Calculated properties

CsTi2Br7 (cesium titanium bromide) in P21/m by r²SCAN+U+rVV10 => formation enthalpy -1.6 eV per atom
S6Se2Ta3W in Imm2 by rev-vdW-DF2 => formation enthalpy -1.0 eV per atom
Y6Pd2O (yttrium palladium oxide) in P21/c by r2SCAN => formation enthalpy -1.1 eV per atom
C10H8Cl2CuN2 in P-1 by r²SCAN+rVV10 => formation enthalpy -0.1 eV per atom
AgCs5O2Te in P4/mmm by r2SCAN => formation enthalpy -1.1 eV per atom
MgS2Se2Te2Zn5 in C2 by mBEEF (remark: doubtful: it includes the strain energy of another functional's geometry) => formation enthalpy -0.8 eV per atom
Na2YAcS4 in P2/m by r²SCAN+rVV10 => formation enthalpy -2.1 eV per atom
Ba2Cu2ThSe5 (barium copper thorium selenide) in C2/m by r²SCAN+rVV10 => formation enthalpy -1.7 eV per atom
Mo-Co-Ni compound Mo2CoNi in Pmm2 by HSE06 (remark: doubtful: it includes the strain energy of another functional's geometry) => formation enthalpy 0.3 eV per atom
Mo-Cu-Rh compound Mo2CuRh in P4/mmm by PBEsol => formation enthalpy 0.1 eV per atom
MgHf3O4 in Pm-3m by RPA@r²SCAN => formation enthalpy -2.1 eV per atom
ordered ZnIn1.5Ga3.5 in P2/m by r2SCAN => formation enthalpy 0.1 eV per atom